crystal	symmetry	functional	electronic density of states at the Fermi level N(EF) [per eV per atom]
V4MnRu5	P4/mmm	r²SCAN	0.77
Y4Mg3Rh	P4/mmm	r²SCAN	0.78
Nd2Zn15Ge2	R-3m	r²SCAN	0.23
Ni5Ga2Si	I4/mmm	r²SCAN	0.42
HfZr2CoCu2Al3	Amm2	r²SCAN	0.69
Nb2VIr	P42/mmc	r²SCAN	0.68
MgZrRuPt	F-43m	r²SCAN	0.13
Mg8Rh2Au	C2/m	r²SCAN	0.33